Simulation summary

With r2SCAN meta-GGA, we obtain for the (100) surface plane of orthorhombic GaSrH5 (Pnma, #62) (terminated by 3 H over Ga, 2 H, Sr, Sr, 2 H, Ga, H, 2 H and 3 H) a filled surface-state position with respect to the VB maximum of 0.11 eV and an average surface stress (fxx + fyy)/2 (positive in tension) of 0.4 N/m.
With r2SCAN+rVV10, we obtain for the (11-1) surface of C2H8Cl2CuN4 (C2/c) (ending in 3 N over H2N) a filled surface-state position with respect to the VB maximum of 0.26 eV, a lowest empty surface level below the bottom of the conduction band of 0.18 eV and an average surface stress (fxx + fyy)/2 (positive in tension) of 0.1 N/m.
Calculations on the (10-14) surface plane of rhombohedral LiSbF6 (R-3, #148) (terminated by F over F) with r2SCAN meta-GGA yield a filled surface-state position with respect to the VB maximum of 0.78 eV and an average surface stress (fxx + fyy)/2 (positive in tension) of 0.2 N/m.
With r2SCAN meta-GGA, we obtain for the (001) surface plane of euclase (BeAlSiO5H) (terminated by H over O) a filled surface-state position with respect to the VB maximum of 1.28 eV, a lowest empty surface level below the bottom of the conduction band of 0.74 eV and an average surface stress (fxx + fyy)/2 (positive in tension) of 1.3 N/m.
Calculations on the (100) surface plane of monoclinic ZrSe2S (P21/m, #11) (terminated by Se over Zr) with r2SCAN+rVV10 yield a filled surface-state position with respect to the VB maximum of 0.20 eV and an average surface stress (fxx + fyy)/2 (positive in tension) of 0.0 N/m.